Simulation summary

At the DFT (r2SCAN) level, Zr3Ta in Cmcm shows a mean Bader charge on zirconium atoms of 0.55 e and a mean Bader charge on tantalum atoms of -1.65 e.
At the r2SCAN+rVV10 level, monoclinic thallium uranium telluride Tl₂UTe₃ in C2/m shows a mean Bader charge on thallium atoms of 0.46 e, a mean Bader charge on uranium atoms of 1.73 e and a mean Bader charge on tellurium atoms of -0.88 e.
At the DFT (r2SCAN) level, orthorhombic intermetallic YScPd₂Al₄ in Amm2 shows a mean Bader charge on yttrium atoms of 1.63 e, a mean Bader charge on scandium atoms of 1.55 e, a mean Bader charge on palladium atoms of -3.19 e and a mean Bader charge on aluminum atoms of 0.80 e.
At the DFT (r2SCAN) level, Ca2Al7 in R-3m shows a mean Bader charge on calcium atoms of 1.30 e and a mean Bader charge on aluminum atoms of -0.37 e.
At the r2SCAN+rVV10 level, SrMg2Br6 in P-31m shows a mean Bader charge on strontium atoms of 1.62 e, a mean Bader charge on magnesium atoms of 1.72 e and a mean Bader charge on bromine atoms of -0.84 e.
According to DFT (r2SCAN), AgAu8Zn6 in R-3 has a mean Bader charge on silver atoms of 0.02 e, a mean Bader charge on gold atoms of -0.45 e and a mean Bader charge on zinc atoms of 0.60 e.
At the DFT (r2SCAN) level, orthorhombic lanthanum gallium oxide La₃GaO₆ in Cmc2₁ shows a mean Bader charge on lanthanum atoms of 2.14 e, a mean Bader charge on gallium atoms of 1.84 e and a mean Bader charge on oxygen atoms of -1.38 e.
At the DFT (r2SCAN) level, orthorhombic intermetallic TaNb₆Ir in Cmmm shows a mean Bader charge on tantalum atoms of -0.06 e, a mean Bader charge on niobium atoms of 0.34 e and a mean Bader charge on iridium atoms of -1.98 e.
At the DFT (r2SCAN) level, CrRh3 in P63/mmc shows a mean Bader charge on chromium atoms of 1.01 e and a mean Bader charge on rhodium atoms of -0.34 e.
At the DFT (r2SCAN) level, orthorhombic intermetallic TaNb₁₂Bi₃ in Pmmm shows a mean Bader charge on tantalum atoms of -0.22 e, a mean Bader charge on niobium atoms of 0.27 e and a mean Bader charge on bismuth atoms of -1.00 e.
At the r2SCAN+rVV10 level, monoclinic thallium indium protactinium chloride Tl₂InPaCl₈ in P2/m shows a mean Bader charge on thallium atoms of 0.75 e, a mean Bader charge on indium atoms of 0.84 e, a mean Bader charge on protactinium atoms of 2.65 e and a mean Bader charge on chlorine atoms of -0.62 e.
According to r2SCAN+U, La2CuO4 in Cmce has a mean Bader charge on lanthanum atoms of 2.11 e, a mean Bader charge on copper atoms of 1.15 e and a mean Bader charge on oxygen atoms of -1.34 e.
According to r2SCAN+rVV10, monoclinic SnCl₄·8H₂O in C2/c has a mean Bader charge on tin atoms of 2.32 e, a mean Bader charge on oxygen atoms of -1.27 e, a mean Bader charge on hydrogen atoms of 0.64 e and a mean Bader charge on chlorine atoms of -0.62 e.
At the r2SCAN+rVV10 level, cubic potassium strontium mercury antimonide KSrHgSb in F4̄3m shows a mean Bader charge on potassium atoms of 0.72 e, a mean Bader charge on strontium atoms of 1.40 e, a mean Bader charge on mercury atoms of -0.49 e and a mean Bader charge on antimony atoms of -1.63 e.
At the DFT (r2SCAN) level, Sc6ZnSb2 in P-62m shows a mean Bader charge on scandium atoms of 1.23 e, a mean Bader charge on zinc atoms of -2.83 e and a mean Bader charge on antimony atoms of -2.29 e.
According to DFT (r2SCAN), monoclinic Y₂Co₂Ge₂C in C2/m has a mean Bader charge on yttrium atoms of 1.72 e, a mean Bader charge on cobalt atoms of -0.14 e, a mean Bader charge on germanium atoms of -0.88 e and a mean Bader charge on carbon atoms of -1.39 e.
According to DFT (r2SCAN), tetragonal intermetallic Ta₂NiPd₉ in P4/mmm has a mean Bader charge on tantalum atoms of 1.63 e, a mean Bader charge on nickel atoms of 0.33 e and a mean Bader charge on palladium atoms of -0.40 e.
At the r2SCAN+rVV10 level, rhombohedral sodium bismuth protactinium sulfide NaBi₂PaS₆ in R3 shows a mean Bader charge on sodium atoms of 0.86 e, a mean Bader charge on bismuth atoms of 1.43 e, a mean Bader charge on protactinium atoms of 2.35 e and a mean Bader charge on sulfur atoms of -1.01 e.
At the DFT (r2SCAN) level, tetragonal intermetallic La₂GaAl₇ in P4mm shows a mean Bader charge on lanthanum atoms of 1.34 e, a mean Bader charge on gallium atoms of -1.99 e and a mean Bader charge on aluminum atoms of -0.10 e.
At the r2SCAN+U level, monoclinic rubidium chromium hafnium oxide RbCr₂HfO₈ in C2/m shows a mean Bader charge on rubidium atoms of 0.91 e, a mean Bader charge on chromium atoms of 2.18 e, a mean Bader charge on hafnium atoms of 2.76 e and a mean Bader charge on oxygen atoms of -1.00 e.
According to DFT (r2SCAN), SrSeO4 in I41/a has a mean Bader charge on strontium atoms of 1.72 e, a mean Bader charge on selenium atoms of 3.01 e and a mean Bader charge on oxygen atoms of -1.18 e.
At the r2SCAN+rVV10 level, cubic potassium bismuth selenide K₃BiSe₃ in P2₁3 shows a mean Bader charge on potassium atoms of 0.80 e, a mean Bader charge on bismuth atoms of 0.88 e and a mean Bader charge on selenium atoms of -1.09 e.
According to DFT (r2SCAN), monoclinic intermetallic Ni₂Zn in C2/m has a mean Bader charge on nickel atoms of -0.13 e and a mean Bader charge on zinc atoms of 0.27 e.
At the DFT (r2SCAN) level, trigonal potassium gadolinium niobium oxide K₃GdNb₂O₈ in P3̄m1 shows a mean Bader charge on potassium atoms of 0.86 e, a mean Bader charge on gadolinium atoms of 2.21 e, a mean Bader charge on niobium atoms of 2.66 e and a mean Bader charge on oxygen atoms of -1.26 e.